DFT results

Formula; Symmetry; Case; expt.; Functional; Result
rhombohedral LuIn(BO3)2; R-3, no. 148; -; -; r²SCAN; "electron effective mass for density of states calculations 0.57 mₑ; NC (300 K) 1.1e+19 per cm³; energy separation to the next conduction band 2.52 eV; hole effective mass 1.7 mₑ; m*_DOS,h 4.5 mₑ; 300 K effective density of valence-band states NV 2.4e+20 per cm³"
In2SnS; I-42d; -; -; HSE06 + spin-orbit coupling; "thermoelectric power of the undoped crystal parallel to the a axis at 300 K -322 μV/K; thermoelectric power of the undoped crystal parallel to the a axis at 600 K -162 μV/K; thermoelectric power of the undoped crystal parallel to the a axis at 900 K -124 μV/K; intrinsic c-axis thermopower at 300 K -337 μV/K; intrinsic c-axis thermopower at 600 K -162 μV/K; intrinsic c-axis thermopower at 900 K -121 μV/K"
rhombohedral Ba2NiTeO6; R-3m, no. 166; (10-14) surface plane, outermost layer half a layer of Ba, subsurface O; -; r2SCAN+U; "energy of occupied surface states above the valence band maximum 0.20 eV; E_CBM − ESS (lowest unoccupied surface state) 0.69 eV; isotropic surface stress f (tensile positive) 0.2 N/m"
24R-SiC; -; nitrogen substitutional on carbon, 3a (0, 0, 0.11), allowed μi giving the lowest defect ΔHf; -; r2SCAN with HSE06 band edges; defect formation energy E^f for a mid-gap Fermi level -0.02 eV
cubic AlN; Pm-3n, no. 223; -; AlN (wurtzite, P63mc): bulk modulus = 209 GPa (ultrasonics); r²SCAN; K0 170 GPa
Bi4(P2S6)3; P21/c; -; -; r2SCAN+rVV10; "mean Bi Bader volume 21.7 Å³; mean P Bader volume 10.9 Å³; mean S Bader volume 28.4 Å³"
Sr2Pt3InAl4; P-4m2; -; -; r²SCAN; "Drude plasma frequency 4.78 eV; RMS Fermi velocity 5.97 ×10⁵ m/s; bulk resistivity × electron mean free path 13.2 ×10⁻¹⁶ Ω m²; ωp,min 2.95 eV; plasma frequency along the direction where it is highest 5.46 eV; resistivity × MFP along the best axis 10.0 ×10⁻¹⁶ Ω m²"
monoclinic Y3ScS6; P21/m, no. 11; -; -; r²SCAN; isochoric specific heat capacity (298 K) 0.452 J/g·K
monoclinic BaPtV2O8; C2/m, no. 12; -; -; r²SCAN; "electron Fröhlich coupling constant 3.66; binding energy of the electron polaron 142 meV; e⁻ polaron eff. mass 4.5 mₑ; αh 4.83; hole polaron binding energy 188 meV; average LO phonon energy 36 meV"
cubic Co3NiSi8; Pm-3m, no. 221; -; -; r²SCAN; "rms atomic displacement of cobalt per Cartesian direction at 0 K 0.037 Å; rms atomic displacement of nickel per Cartesian direction at 0 K 0.038 Å; rms atomic displacement of silicon per Cartesian direction at 0 K 0.046 Å"
tetragonal LaRhGe2Si; I4mm, no. 107; -; -; r²SCAN; "bare conduction-electron plasma energy Ep 4.39 eV; minimum unscreened ħω_p over polarizations 4.34 eV; lowest plasmon energy ħω_pl 15.60 eV; total solar absorptance of an opaque surface 44 %; T_lum (film thickness 10 nm) 21 %; spectral extent of optical hyperbolicity 0.00 eV"
orthorhombic Sr3AgFe2O8; Pmm2, no. 25; -; -; r2SCAN+U; "EFG Vzz (Ag) 5.74 ×10²¹ V/m²; EFG asymmetry parameter η at the Ag site 0.35; EFG Vzz (Fe) -1.60 ×10²¹ V/m²; EFG asymmetry parameter η at the Fe site 0.36"